HSE06 run on orthorhombic Na₂SiN₂ in Ibam finished: magnetic moment = 0.00 μB/formula unit
LAK run on orthorhombic Ba₂GdInTe₅ (barium gadolinium indium telluride) in Cmc2₁ (remark: in its own antiferromagnetic order) finished: total magnetic moment = 0.00 μB per formula unit
r2SCAN+U+rVV10 run on rhombohedral CsCo₂AsBr₈ in R3̄ finished: total moment μ_tot = 0.00 μB per formula unit
PBE+U run on tetragonal MgEu₂Hg₂ intermetallic in P4/mbm (remark: another spin order may be lower) finished: net magnetic moment = 15.10 μB/formula unit
r2SCAN+rVV10 run on hexagonal InGaSe₃ (indium gallium selenide) in P6₁ finished: net moment = 0.00 μB/formula unit
r²SCAN run on Ni4Zn3Si in P4/mmm finished: total spin moment = 0.00 μB/formula unit
r2SCAN+U run on Ca2CrNbO6 in P21/c finished: total magnetic moment = 0.00 μB per formula unit
r2SCAN+rVV10 run on triclinic Na₂AgPdBr₆ (sodium silver palladium bromide) in P1 finished: magnetic moment per formula unit = 1.0 μB
HSE06 run on Ruddlesden–Popper Sr₃V₂O₇ in I4/mmm (remark: other calculations of this phase find no net moment) finished: net moment per formula unit = 2.00 μB
LDA run on TiIn3O6 in R3 finished: total magnetic moment = 0.48 μB/formula unit
r2SCAN+rVV10 run on orthorhombic Mg₂HfS₄ (magnesium hafnium sulfide) in Cmmm finished: magnetic moment = 0.00 μB/formula unit
r²SCAN run on BiTaO4 in P21 finished: total moment μ_tot = 0.00 μB per formula unit
r2SCAN+rVV10 run on rhombohedral V₃MnSe₈ (vanadium manganese selenide) in R3̄m (remark: not the ground state) finished: magnetic moment = 6.44 μB per formula unit
r²SCAN run on tetragonal Sc₂ZrZn₂ intermetallic in P4/mbm finished: net magnetic moment = 1.06 μB per formula unit
r2SCAN+rVV10 run on CrAs in Pnma (remark: in its own antiferromagnetic order) finished: total spin moment = 0.00 μB per formula unit
r²SCAN run on Mg6Pd3Sn in Cmmm finished: M_tot per f.u. = 0.00 μB
r2SCAN+rVV10 run on hexagonal In₃TaSe₂ (indium tantalum selenide) in P6̄m2 finished: net magnetic moment = 0.00 μB per formula unit
r²SCAN run on Cu2ZnSnTeSe3 in Cm finished: net moment = 0.00 μB/formula unit
HISS run on orthorhombic Mg₂NiCoSb₂ (magnesium nickel cobalt antimonide) in Ibam (remark: another spin order may be lower) finished: total magnetic moment = 1.87 μB per formula unit
r2SCAN+U run on Ti2ReO6 in P21/c finished: net magnetic moment = 0.00 μB/formula unit
WC run on hexagonal iron diboride in P6/mmm finished: total moment μ_tot = 0.63 μB per formula unit
r2SCAN+rVV10 run on orthorhombic MnW₁₇S₃₆ (manganese tungsten sulfide) in Amm2 (remark: the magnetic order is undecided) finished: M_tot per f.u. = 1.00 μB
optB86b-vdW run on orthorhombic La₄O₄Se₃ in Amm2 finished: net magnetic moment = 0.00 μB/formula unit
r²SCAN run on tetragonal ZrNb₆ intermetallic in I4/mmm finished: total moment μ_tot = 0.00 μB per formula unit